First-principles data

Crystal	Symmetry	Functional	Result
CdRbCs₂F₆	C2/m	HSE06	unit cell volume (Z = 2) 438.4 Å³
Zn₂HgS₃	Cm	r²SCAN+D4	unit cell volume (12 atoms) 255.6 Å³
PTeSe	C2/m	PBEsol	unit-cell volume (Z = 4) 277.8 Å³; volume per atom 23.15 Å³
AlSnY₂C	P4/mmm	PBEsol	cell volume 98.62 Å³; number of atoms in the cell 5
NiCaGe	P4/nmm	PBEsol	cell volume V (Z = 2) 112.0 Å³
Ir₂La₆SeS₃	C2/m	r²SCAN+rVV10	unit cell volume (24 atoms) 638.2 Å³
ordered Cs₀.₅Na₀.₅Cl	R-3m	RPBE	volume of the conventional unit cell (hexagonal axes) 425.4 Å³; number of atoms in the cell 12
Al₃CuNb₂	R-3m	HSE06	conventional cell volume (hexagonal axes) 270.9 Å³; number of formula units Z 3